r2SCAN+rVV10 gives cesium thallium lead bromide (CsTlPbBr6) (space group P312) a convex hull distance ΔE_hull of 65 meV atom⁻¹, an atomisation energy per atom of 2.72 eV per atom, a volumetric mass density of 4.57 g/cc and a formation enthalpy with spin-orbit coupling of -1.000 eV per atom.
r2SCAN+rVV10 shifted to the HSE06 gap gives CH6N2 (space group P21/c) a static refractive index n(0) of 1.57, a high-frequency dielectric constant of 2.45, a real part of the complex refractive index at 589 nm of 1.58, a Δn(λ → ∞) of 0.018, a birefringence (λ = 589 nm) of 0.019 and an Abbe value of 63.
r2SCAN+U gives samarium manganese titanium oxide (Sm2MnTiO6) (space group P21/c) a bulk-to-shear modulus ratio of 2.25, a P-wave velocity V_P of 6.36 km/s, a sound velocity v_T (shear mode) of 3.36 km/s, a v_m of 3.76 km/s, a Θ_D of 487 K and a minimum lattice thermal conductivity of 1.4 W/m-K.
r²SCAN gives Ru-99 Mossbauer data on Ni-Ru-Al compound NiRuAl2 (space group P4/mmm) a Ru IS vs. Ru metal of -0.39 mm/s, a nuclear quadrupole coupling constant of ruthenium of 0.25 mm/s, an electric field gradient (EFG) V_zz at ruthenium nuclei of 3.25 ×10²¹ V/m² and an electric field gradient asymmetry η at the ruthenium nucleus of 0.00.